First-principles data

Within PBEsol+DMFT, D022 NbPd3 (+3% biaxial strain in the (110) plane) is found to have an electronic heat capacity coefficient γ of 5.592 mJ/(mol K²).
Within DFT-r2SCAN, intermetallic Cu3Zn (I4/mmm, No. 139) is found to have an energy above hull of 0.0 meV/atom, a cohesive energy of 3.36 eV/atom, a states at Fermi level of 0.27 per eV per atom, an unenhanced Sommerfeld coefficient of 2.60 mJ/(mol K²) and a density of 8.92 g/cm³.
Within DFT-r2SCAN, Ni3N (nickel nitride) (P6_322, No. 182) is found to have a heat capacity at constant pressure at 300 K of 86.4 J/(mol K), a specific heat at 300 K of 0.455 J/(g K) and an electrons part of heat capacity of 1.6 J/(mol K).
Mn2CrSe3S (Cm, No. 8) was studied in DFT-r2SCAN, where its energy above hull equals 41 meV/atom, its cohesive energy equals 3.80 eV/atom, its states at Fermi level equals 0.25 per eV per atom, its unenhanced Sommerfeld coefficient equals 4.13 mJ/(mol K²) and its density equals 5.16 g/cm³.
intermetallic YMg4Pt2 (P4_2/mnm, No. 136) was studied in DFT-r2SCAN, where its energy above hull equals 73 meV/atom, its cohesive energy equals 3.91 eV/atom, its states at Fermi level equals 0.51 per eV per atom, its unenhanced Sommerfeld coefficient equals 8.33 mJ/(mol K²), its density equals 6.81 g/cm³ and its formation energy with spin-orbit coupling equals -0.699 eV/atom.
Within r2SCAN+rVV10, amorphous Zr50Te50 oxide (remark: a learned potential made the glass) is found to have a vibrational entropy at 300 K of 2.57 k_B per atom and a zero-point energy of 65.2 meV/atom.
Within DFT-r2SCAN, intermetallic Mg3MnAu6 (P2_1/m, No. 11) is found to have an energy above hull of 25 meV/atom, a cohesive energy of 3.35 eV/atom, a states at Fermi level of 0.32 per eV per atom, an unenhanced Sommerfeld coefficient of 7.6 mJ/(mol K²), a density of 12.57 g/cm³ and a formation energy with spin-orbit coupling of -0.465 eV/atom.
intermetallic Sc3Co2Sn (P4/mmm, No. 123) was studied in PBEsol+DMFT, where its electronic heat capacity coefficient γ equals 13.314 mJ/(mol K²).
Y2AgSb4 (yttrium silver antimonide) (P-4m2, No. 115) was studied in r2SCAN+rVV10, where its energy above hull equals 79 meV/atom, its cohesive energy equals 4.03 eV/atom, its states at Fermi level equals 0.40 per eV per atom, its unenhanced Sommerfeld coefficient equals 6.58 mJ/(mol K²), its density equals 6.97 g/cm³ and its formation energy with spin-orbit coupling equals -0.738 eV/atom.
intermetallic FeIr5 (Cmmm, No. 65) (+2.4% uniaxial strain along [100], other dimensions held) was studied in PBEsol+DMFT, where its electronic heat capacity coefficient γ equals 28.410 mJ/(mol K²).
Ba2RhTiO6 (Fm-3m) was studied in DFT-r2SCAN, where its energy above hull equals 12 meV/atom, its cohesive energy equals 5.75 eV/atom, its states at Fermi level equals 0.35 per eV per atom, its unenhanced Sommerfeld coefficient equals 8.3 mJ/(mol K²) and its density equals 6.79 g/cm³.
Ti3RuCoCu (I4/mmm) (+0.75% biaxial strain in the (001) plane) was studied in PBEsol+DMFT, where its electronic heat capacity coefficient γ equals 22.284 mJ/(mol K²).
Y2Cu(SO4)2(TeO3)2 (P-1, No. 2) was studied in DFT-r2SCAN, where its isochoric heat capacity (50 K) equals 69 J/(mol K), its isochoric heat capacity (100 K) equals 174 J/(mol K), its isochoric heat capacity (200 K) equals 298 J/(mol K), its isochoric heat capacity (298 K) equals 370 J/(mol K), its isochoric heat capacity (600 K) equals 466 J/(mol K) and its isochoric heat capacity (1000 K) equals 500 J/(mol K).
Within r2SCAN, harmonic, at constant volume, Zr4Ta4N11 (zirconium tantalum nitride) (C2/m, No. 12) is found to have a harmonic heat capacity at 298 K by r2SCAN of 350 J/(mol K).
intermetallic Y4Mg3Au10 (Cmce, No. 64) was studied in DFT-r2SCAN, where its energy above hull equals 0.0 meV/atom, its cohesive energy equals 4.12 eV/atom, its states at Fermi level equals 0.43 per eV per atom, its unenhanced Sommerfeld coefficient equals 17.3 mJ/(mol K²), its density equals 11.62 g/cm³ and its formation energy with spin-orbit coupling equals -0.854 eV/atom.
Within r2SCAN+rVV10, glassy carbon-hydrogen (92 at.% C and 8 at.% H, density 2.359 g/cm³) (remark: a learned potential made the glass) is found to have a vibrational entropy at 300 K of 0.619 k_B per atom and a zero-point energy of 175 meV/atom.
intermetallic YSc2Pd4Zn (R-3m, No. 166) was studied in DFT-r2SCAN, where its energy above hull equals 66 meV/atom, its cohesive energy equals 4.56 eV/atom, its states at Fermi level equals 0.66 per eV per atom, its unenhanced Sommerfeld coefficient equals 12.48 mJ/(mol K²) and its density equals 7.73 g/cm³.
La2(SeO4)3 (R-3c, No. 167) was studied in DFT-r2SCAN, where its vibrational entropy (50 K) equals 87 J/(mol K), its vibrational entropy (100 K) equals 185 J/(mol K), its vibrational entropy (200 K) equals 338 J/(mol K), its vibrational entropy (298 K) equals 456 J/(mol K), its vibrational entropy (600 K) equals 702 J/(mol K) and its vibrational entropy (1000 K) equals 906 J/(mol K). In experiments on La2(SeO4)3 (phase not stated), the standard entropy is 81 cal/(mol K) (298 K).
Within DFT-r2SCAN, intermetallic Ta5VW2 (I4/mmm, No. 139) is found to have an energy above hull of 62 meV/atom, a cohesive energy of 7.58 eV/atom, a states at Fermi level of 0.97 per eV per atom, an unenhanced Sommerfeld coefficient of 18.32 mJ/(mol K²), a density of 16.16 g/cm³ and a formation energy with spin-orbit coupling of -0.032 eV/atom.
Pd8Bi2As (palladium bismuth arsenide) (C2/m, No. 12) was studied in DFT-r2SCAN, where its energy above hull equals 37 meV/atom, its cohesive energy equals 3.92 eV/atom, its states at Fermi level equals 0.47 per eV per atom, its unenhanced Sommerfeld coefficient equals 12.1 mJ/(mol K²), its density equals 11.86 g/cm³ and its formation energy with spin-orbit coupling equals -0.221 eV/atom.
Within DFT-r2SCAN, intermetallic VPd3Pt2 (Cmmm, No. 65) is found to have an energy above hull of 27 meV/atom, a cohesive energy of 5.02 eV/atom, a states at Fermi level of 1.01 per eV per atom, an unenhanced Sommerfeld coefficient of 14.22 mJ/(mol K²), a density of 14.26 g/cm³ and a formation energy with spin-orbit coupling of -0.288 eV/atom.
Within PBEsol+DMFT, a film, in (101) orientation, of intermetallic Hf3Ru2Pd (about 12 Å thick ({310} on the underlying cubic axes)) is found to have an electronic heat capacity coefficient γ of 10.104 mJ/(mol K²).
LiCaSb (lithium calcium antimonide) (Pnma, No. 62) was studied in DFT-r2SCAN, where its isochoric heat capacity (50 K) equals 21.6 J/(mol K), its isochoric heat capacity (100 K) equals 44.1 J/(mol K), its isochoric heat capacity (200 K) equals 62.7 J/(mol K), its isochoric heat capacity (298 K) equals 68.7 J/(mol K), its isochoric heat capacity (600 K) equals 73.2 J/(mol K) and its isochoric heat capacity (1000 K) equals 74.1 J/(mol K).
Within DFT-r2SCAN, Mn4ZnAlC2 (manganese zinc aluminum carbide) (P-6m2, No. 187) is found to have an energy above hull of 11 meV/atom, a cohesive energy of 4.29 eV/atom, a states at Fermi level of 0.37 per eV per atom, an unenhanced Sommerfeld coefficient of 6.96 mJ/(mol K²) and a density of 6.12 g/cm³.